Computed values

crystal  symmetry  functional  result
AgAlSnSe₄  #82  r2SCAN+SOC  relaxation-time-normalized electrical conductivity of the undoped crystal at 900 K 0.00062 ×10¹⁸ per Ω m s
Cs₃AuO (cesium auride oxide)  #194  r2SCAN+rVV10  in-plane (ab) electron effective mass 0.39 m_e; electron effective mass along c 1.6 m_e